Calculations on I4/mmm Rb2HgO2(001) on Pm-3m Ca3SnO(110) with r2SCAN+rVV10 yield an interfacial work of separation of 0.93 J m-2, a shortest film–substrate distance of 2.16 angstrom and a dipole potential step across the interface of -1.39 eV.

Calculations on the (100) surface of VO [P4/nmm] (9.8 Å film) with PBEsol yield a work function φ of 3.40 eV.

With LDA, we obtain for TiSnS2Se2 [C2/m, #12] an electronic density of states near the Fermi level (within about 0.2 eV) of 0.271 states/eV per atom.

With r²SCAN, we obtain for Zr2Ir3Ge [R-3m, #166] a DOS at EF with SOC of 0.51 per eV per atom.